DFT results

ScB<sub>2</sub>/3C-SiC(001) interface; r2SCAN; interfacial energy per unit area (γ<sub>int</sub>): 2.41 J/m^2
cubic BeS(110) grown on orthorhombic OsAs<sub>2</sub>(010); r2SCAN+rVV10 with HSE06 band edges; VBO (BeS − OsAs<sub>2</sub>): -1.19 eV; CBO (BeS − OsAs<sub>2</sub>): 1.63 eV
rhombohedral Sc<sub>2</sub>AsS (R-3m, #166); r2SCAN; ρλ perpendicular to the c-axis: 14.45 10⁻¹⁶ Ω m²; c-axis resistivity–mean free path product: 13.55 10⁻¹⁶ Ω m²
zeta′-Au<sub>5</sub>Sn, substitutional Ta impurity at the Au site (next to 10 Au and 2 Sn), 1/20 substitution; PBEsol; average DOS within approximately ±0.4 eV of the Fermi level: 0.353 states/eV per atom
orthorhombic V<sub>3</sub>Ga<sub>2</sub>Al intermetallic (Cmmm, #65); r2SCAN; mean V Bader volume: 12.5 Å3; mean Ga Bader volume: 18.1 Å3; mean Al Bader volume: 12.9 Å3
Li2RuCdH6 (Cm); HSE06; calculated band gap: 3.79 eV
tetragonal TiAu<sub>4</sub> intermetallic (I4/m, #87), (101) face, top layer half a plane of Ti, then Au; r2SCAN; isotropic part of the surface stress tensor (positive for tension): 1.4 N/m
tetragonal strontium ruthenium copper germanide Sr<sub>2</sub>RuCu<sub>3</sub>Ge<sub>4</sub> (P-4m2, #115); r2SCAN; zz component of the Sr electric-field-gradient tensor in its principal axis system: -0.90 ×10²¹ V/m²; strontium electric field gradient (EFG) asymmetry parameter: 0.42; magnitude of e²qQ/h at the Sr site: 6.67 MHz; highest nuclear quadrupole resonance frequency of strontium: 1.10 MHz; zz component of the Ru electric-field-gradient tensor in its principal axis system: -4.20 ×10²¹ V/m²; ruthenium electric field gradient (EFG) asymmetry parameter: 0.00
tetragonal ordered Ta<sub>2</sub>W<sub>0.5</sub>Mo<sub>0.5</sub> (P4/mmm, #123); r2SCAN; real part of the relative permittivity at 633 nm: 0.98; imaginary part of the dielectric function at 633 nm: 21
monoclinic silver tin arsenide AgSn<sub>2</sub>As<sub>3</sub> (Cc, #9); PBEsol; lowest zone-center optical phonon frequency (negative if imaginary): 32.91 cm-1
WCo (P63/mmc); r2SCAN; plasma frequency: 2.12 eV; rms electron group velocity at E<sub>F</sub>: 2.18 ×10⁵ m/s; figure of merit ρ<sub>0λ</sub>: 25.5 ×10⁻¹⁶ Ω m²; lowest Drude plasma frequency: 2.02 eV; largest principal value of ω<sub>p</sub>: 2.16 eV; figure of merit ρλ along the optimal transport axis: 25.3 ×10⁻¹⁶ Ω m²
trigonal GaAl<sub>4</sub>BSb<sub>6</sub> (P3m1, #156); MGGAC (remark: doubtful: the gap is so narrow that the bands may be crossed or inverted); calculated lowest direct band-gap energy E<sub>dir</sub>: 0.129 eV
orthorhombic titanium silicide Ti<sub>5</sub>Si<sub>4</sub> (Pnma, #62); r2SCAN; net spin moment: 0.00 μ_B/atom
cubic Li<sub>2</sub>Te(110) grown on tetragonal AgGaTe<sub>2</sub>(101); r2SCAN+rVV10 with HSE06 band edges; VBO (Li<sub>2</sub>Te − AgGaTe<sub>2</sub>): -0.688 eV; CBO (Li<sub>2</sub>Te − AgGaTe<sub>2</sub>): 1.17 eV
(100) cubic barium europium rhenium oxide Ba<sub>2</sub>EuReO<sub>6</sub> surface (Fm-3m, #225), top layer half a plane of Ba, then O; r2SCAN; local magnetic moment of the topmost Eu atoms: 6.30 Bohr magnetons; local magnetic moment of the topmost Re atoms: 0.45 Bohr magnetons
SrCa2Te3 (C2/m), Immm order; optPBE-vdW; calculated band gap: 1.70 eV